With r2SCAN, we obtain for monoclinic Nb2WVO8 (space group P2/m, monoclinic) (remark: another spin order may be lower) a magnetic moment of 2.68 μB per formula unit. Calculations on monoclinic Ti2CuP (space group P21/m, monoclinic) with r2SCAN yield a magnetic moment of 0.00 μB per formula unit. Calculations on tetragonal Ag2CuAsSe4 (space group I-42m, tetragonal) with r2SCAN yield a M_tot of 0.00 μB per formula unit. Calculations on HfNb2P (space group Cmcm) with r2SCAN yield a total spin moment per formula unit of 0.00 μB.